Calculated properties

[optB88-vdW] barium bismuth sulfide (Ba7Bi3S2) (#139) (remark: doubtful: it includes the strain energy of another functional's geometry): E_f = -1.40 eV atom⁻¹
[r2SCAN+rVV10 with HSE06 band edges] cubic Nb(110)/tetragonal La2Pd2O5(100) (remark: this method failed a lab check: a barrier's change between two metals on one substrate): Schottky barrier to the conduction band = 0.757 eV, Schottky barrier to the valence band = 2.10 eV
[r2SCAN] Mn-Ni-In compound MnNi9In2 (#123): on-site magnetic moment m_Mn = 3.54 Bohr magnetons
[r2SCAN] tantalum boride (TaB2) (#141): avg. Bader vol. (Ta) = 11.1 Å^3, avg. Bader vol. (B) = 8.1 Å^3
[r2SCAN+rVV10] GeAsP (#4): CB effective mass mn* within the layers = 0.31 mₑ, n-type DOS effective mass = 0.72 mₑ, electron effective density of states (Nc) at room temperature = 1.5e+19 per cm³, energy distance from the lowest conduction band to the next = 1.07 eV, hole effective mass = 0.45 mₑ, hole effective mass parallel to the layers = 0.64 mₑ
[r2SCAN+U+rVV10] Cu3Si4CO12F2 (#2): bulk modulus K = 53 GPa
[r2SCAN] BaPt2Sn (Pnma): avg. Bader vol. (Ba) = 25.9 Å^3, avg. Bader vol. (Pt) = 27.2 Å^3, avg. Bader vol. (Sn) = 19.9 Å^3
[r2SCAN + SOC] InAlS2 (C2/m): band gap Eg including spin-orbit coupling (r2SCAN) = 0.77 eV
[MS0] W-Ni-Ga compound WNi6Ga (#123), neutral tungsten vacancy, 32-atom cell: density of states within about 0.4 eV of the Fermi energy = 0.687 states/eV per atom
[PBEsol] titanium tantalum vanadium carbide (TiTa2VC2) (#6): volume per atom = 12.6 Å³ per atom
[r2SCAN] Ca-Mg-Ga compound Ca3MgGa (#63): plasma frequency = 3.28 eV, vF,rms = 4.45 ×10⁵ m/s, ρ0λ product = 21.6 ×10⁻¹⁶ Ω m², min. plasma freq. = 3.17 eV, ħω_p (max) = 3.48 eV, resistivity × MFP along the best axis = 20.8 ×10⁻¹⁶ Ω m²
[r2SCAN+rVV10] α-ZnP2O6 (#15): net spin moment = 0.00 μB/atom
[r2SCAN] La-Ir-Cu compound La2IrCu3 (#59): average formation energy E_f for a vacancy set = 1.28 eV
[r2SCAN] SiPb (#72), on the lattice of SiSn (remark: doubtful): density of states within about 0.2 eV of the Fermi energy = 0.505 states/eV per atom
[PET-OMat-S+D3(BJ) (machine-learned potential)] Hf5SSe9 (Cm), sheet, 2 layers: cleavage energy = 0.44 J m⁻²
[r2SCAN] lanthanum gold silicide (LaAuSi2) (#63): N_5d(EF) of La in states/(eV·La atom) = 0.39, N_4f(EF) of La in states/(eV·La atom) = 0.12, N_5d(EF) of Au in states/(eV·Au atom) = 0.074, N_3p(EF) of Si in states/(eV·Si atom) = 0.21